Simulation summary

Task: estimate the r²SCAN result for ordered Ta₀.₅Nb₀.₅Mo₃ in #123 (-1% biaxial strain parallel to (100)).
Answer: lowest optical phonon at the zone centre (negative if imaginary) 130.1 cm⁻¹

Task: estimate the r²SCAN+U result for K₂Cr(CO₃)(PO₄) in #11.
Answer: quadrupole coupling size (Cr) 9.48 MHz, highest NQR line (Cr) 4.86 MHz, field gradient Vzz (C) 2.72 ×10²¹ V/m², field gradient's asymmetry (C) 0.53, field gradient Vzz (P) -1.19 ×10²¹ V/m² and field gradient's asymmetry (P) 0.79

Task: estimate the r²SCAN result for the (0001) surface of CsNb₃O₆ in #148.
Answer: surface energy 0.33 J/m²

Task: estimate the AM05 result for cubic perovskite SrTaO₃ ((110)-plane biaxial strain: +4.5%, cell clamped out of plane).
Answer: calculated band gap 0.00 eV

Q: What does r²SCAN + SOC give for free carriers (electrons) in ordered Mg₀.₅Hg₀.₅Te in #160 (remark: The undoped crystal's own electrons and holes change the coefficient by 10 μV/K or more up to 10¹⁸ per cm³ at 900 K, and the second set's often at heavier doping and lower temperature too. Those values hang on the gap, and on giving electrons and holes the same relaxation time. r2SCAN usually makes a gap too narrow. HSE06 gives these bands a gap of 0.74 eV)?
A: The highest power factor over relaxation time (300 K) is 0.98 ×10¹⁰ W/(m K² s), the highest power factor over relaxation time (600 K) is 2.7 ×10¹⁰ W/(m K² s) and the highest power factor over relaxation time (900 K) is 5.2 ×10¹⁰ W/(m K² s).

Task: estimate the r²SCAN+U result for Na2Mn(CO3)2 in R-3.
Answer: electron density of states mass 1.0 m_e, effective density of conduction states at 300 K 2.6e+19 per cm³, distance to the next conduction band of its spin 0.53 eV, hole mass 4.4 m_e, hole density of states mass 6.6 m_e and effective density of valence states at 300 K 4.3e+20 per cm³

Q: What does r²SCAN+U give for ZnMnTi(PO₄)₃ in #9 (temp. 300 K)?
A: The lattice thermal conductivity is 1.2 W/(m K), the isotopically pure lattice thermal conductivity is 1.2 W/(m K), the lattice thermal conductivity in 100 nm grains is 1.2 W/(m K), the lattice thermal diffusivity is 0.53 mm²/s, the isochoric heat capacity is 2.27 MJ/(m³ K) and the heat capacity weighted anharmonic linewidth percent of frequency is 7.1.

Task: estimate the HSE result for PbHfO₃ (lead hafnium oxide) in #161.
Answer: median energy of the optical transitions 7.585 eV

Task: estimate the r²SCAN + SOC result for valence-band holes in YBiMg₂O₆ in #146 (remark: The holes are so heavy that they may hop rather than move in bands, which the calculation assumes).
Answer: highest power factor over relaxation time (300 K) 22 ×10¹⁰ W/(m K² s), highest power factor over relaxation time (600 K) 23 ×10¹⁰ W/(m K² s) and highest power factor over relaxation time (900 K) 23 ×10¹⁰ W/(m K² s)

Q: What does r²SCAN+D3(BJ)-ATM give for the (100) surface of CsSbF₄ (cesium tetrafluoroantimonate) in #5 (7.5-Å-thick slab)?
A: The surface ionization energy is 6.99 eV.

Task: estimate the r²SCAN+rVV10 result for C₂₄H₃₂Cl₄N₈O₂Pt in #2.
Answer: energy above hull 295 meV/atom, cohesive energy 4.56 eV/atom, density 1.78 g/cm³ and formation energy with spin-orbit coupling -0.118 eV/atom

Task: estimate the r²SCAN+rVV10 result for CsMgSbTe₃ in #11.
Answer: field gradient Vzz (Cs) -4.03 ×10²¹ V/m², field gradient's asymmetry (Cs) 0.57, quadrupole coupling size (Cs) 0.334 MHz, highest NQR line (Cs) 0.069 MHz, field gradient Vzz (Mg) 0.37 ×10²¹ V/m² and field gradient's asymmetry (Mg) 0.93

Task: estimate the r²SCAN result for Nb₁₄RuPd in #65.
Answer: interband ε2 (3 eV) 18 and interband ε2 (5 eV) 17

Task: estimate the r²SCAN result for SrMgIn in #189 (remark: metallic, and in good metals electrons carry most of the heat).
Answer: bulk over shear modulus 2.20, longitudinal sound speed 3.62 km/s, transverse sound speed 1.93 km/s, mean sound speed 2.15 km/s, Debye temperature 205 K and minimum lattice thermal conductivity 0.42 W/(m K)

Q: What does r²SCAN+rVV10 give for Fe_{Co} in TiCoPdGa in #216 (sublattice concentration 1/8)?
A: The density of states within about 0.4 eV of the Fermi level is 0.381 states/eV per atom, the spin polarisation near the Fermi level is 37.24 %, the net spin moment of the cell is 14.11 μB and the largest spin moment on one atom is 1.857 μB.

Task: estimate the r²SCAN+rVV10 result for Sr₂Au₂Bi in #71.
Answer: interband ε2 (3 eV) 9.1 and interband ε2 (5 eV) 5.2